First-principles data

| Formula | Symmetry | Theory | Remark | Result |
|---|---|---|---|---|
| Hf₂SnN | R3m | OFR2 | - | unit cell volume (hexagonal axes, 12 atoms) 195.7 Å³; volume per atom 16.31 Å³ |
| TiCr2AlC2 | P63/mmc | SevenNet-0 (machine-learned potential) | - | unit cell volume (Z = 2) 131.5 Å³ |
| TaInF₆ | Fm-3m | WC | - | unit cell volume 794.0 Å³; number of atoms in the cell 32; volume per atom 24.81 Å³ |
| PdAuGa₂ | P2₁/m | r2SCAN | - | unit cell volume (Z = 2) 127.8 Å³ |
| NiCoO(PO₄) | C2/c | r2SCAN | - | unit cell volume (Z = 4) 338.6 Å³ |
| SrMgSn | P6₃/mmc | r2SCAN | - | unit cell volume (Z = 2) 183.3 Å³ |
| ZnBeS₂ | P4₁2₁2 | PBE | - | unit cell volume 286.4 Å³; number of formula units Z 4 |
| LiAg₂BiNiO₅ | C2/m | r2SCAN+U | - | unit cell volume (40 atoms) 537.2 Å³ |
| Ta5W4 | I4/mmm | r2SCAN | - | unit cell volume (18 atoms) 305.6 Å³ |
| La₂NiZn | Amm2 | PBEsol | - | unit cell volume 192.7 Å³; number of atoms in the cell 8; volume per atom 24.09 Å³ |
| Lu₁₂RuTa₃O₂₈ | C2 | r2SCAN | - | unit cell volume (88 atoms) 1113 Å³ |
| Sr₃Ag₂Sn₃ | Cmcm | r2SCAN | - | unit cell volume (Z = 4) 934.7 Å³ |
| Al₅Ge | Cmmm | PBEsol | - | unit cell volume 197.9 Å³; number of formula units Z 2 |
| BaAuZn₂Si | I4mm | r2SCAN | - | unit cell volume (10 atoms) 213.8 Å³; volume per atom 21.38 Å³ |
| Al₈P₂As₃Sb₃ | P3m1 | LDA | - | unit cell volume (16 atoms) 387.4 Å³ |
| zirconium(IV) nitride (Zr₃N₄) | C2/m | r2SCAN | doubtful: two programs disagree under PBEsol | unit cell volume 190.5 Å³; number of atoms in the cell 14; volume per atom 13.61 Å³ |
| RuAuF₆ | R-3 | PBEsol | - | unit cell volume (hexagonal axes, 24 atoms) 345.2 Å³; volume per atom 14.38 Å³ |
| MgAl2O4 spinel | Fd-3m | r2SCAN, at 300 K with vibrations | - | unit cell volume (Z = 8) 534.2 Å³ |
| Ba2Ag2TiSe4S | Cm | PET-OMAD-S (machine-learned potential) | - | unit cell volume 486.3 Å³; number of atoms in the cell 20; volume per atom 24.32 Å³ |
| Rb₂SeCl₄ | I4/mmm | r2SCAN+rVV10 | - | unit cell volume 446.5 Å³; number of atoms in the cell 14 |
| LiCl·H₂O | Cmcm | r2SCAN+rVV10 | - | unit cell volume (Z = 4) 255.4 Å³ |
| BaZnIn | C2/m | r2SCAN+rVV10 | - | unit cell volume 341.8 Å³; number of formula units Z 4 |
| TiWN2 | P3m1 | PET-OMat-S (machine-learned potential) | - | unit cell volume 48.26 Å³; number of formula units Z 1 |
| Pd₂Ge₃ | P6₃/mmc | PBEsol | - | unit cell volume 173.3 Å³; number of atoms in the cell 10 |